DFT results

DFT (r2SCAN) run on monoclinic BaCO3 (P2_1/m) finished: net moment = 0.00 μB/formula unit
DFT (r2SCAN) run on Mg3B2N4 (P-6) finished: net moment = 0.00 μB/formula unit
hybrid DFT (HSE06) run on VMnIn2 (F-43m) (remark: another spin order may be lower) finished: net moment = 8.54 μB/formula unit
r2SCAN+rVV10 run on ScZr5ZnSb (Immm) finished: net moment = 0.00 μB/formula unit
DFT (PBEsol) run on CuRh2O4 (Fd-3m) finished: net moment = 0.78 μB/formula unit
PW91 run on FeMnCuNi (Pmmm) (remark: not the ground state) finished: net moment = 6.13 μB/formula unit
DFT (r2SCAN) run on LiNpRh2 (P4/mmm) finished: net moment = 0.00 μB/formula unit
DFT (r2SCAN) run on RbGa3O5 (Pbcm) finished: net moment = 0.00 μB/formula unit
DFT (r2SCAN) run on Mg4Sn5O14 (P-1) finished: net moment = 0.00 μB/formula unit
rev-vdW-DF2 run on B2 MnPd (Pm-3m) (remark: not the ground state) finished: net moment = 4.38 μB/formula unit
r2SCAN+rVV10 run on Ca2Mg2CuP3 (P-6m2) finished: net moment = 0.00 μB/formula unit
SCAN+rVV10 run on Rb2NbVO2I8 (P-1) (remark: another spin order may be lower) finished: net moment = 0.63 μB/formula unit
N12 run on Li14Cu2O9 (P-3) (remark: another spin order may be lower) finished: net moment = 2.0 μB/formula unit
DFT-LDA run on MnFe2PtNi8 (Pmmm) (remark: another spin order may be lower) finished: net moment = 13.61 μB/formula unit
DFT (PBE) run on La2CoAlO6 (P4/mmm) (remark: another spin order may be lower) finished: net moment = 1.16 μB/formula unit
DFT (PBE) run on Lu2Ru3B10 (P2/m) finished: net moment = 0.00 μB/formula unit